Computed values

With DFT (r2SCAN), we obtain for cubic YSn$_3$ a relative width of the superconducting gap distribution on the Fermi surface (r2SCAN functional) of 14 %, a clean-limit coherence length (r2SCAN) of 70 nm, a defect-free London length λ$_L$ of 39 nm, a r2SCAN-calculated λ × mean-squared phonon energy of 107 meV² and an Allen-Dynes logarithmic average frequency ω$_{ln}$ calculated with the r2SCAN functional of 7.2 meV.

With DFT (r2SCAN), we obtain for TlTiS2 (P-3m1) a relative width of the superconducting gap distribution on the Fermi surface (r2SCAN functional) of 109 %, a clean-limit coherence length (r2SCAN) of 177 nm, a r2SCAN London penetration depth λ$_L$ in the clean limit of 69 nm, a r2SCAN-calculated λ × mean-squared phonon energy of 225 meV² and a logarithmically averaged phonon energy ħω_log of 9.4 meV.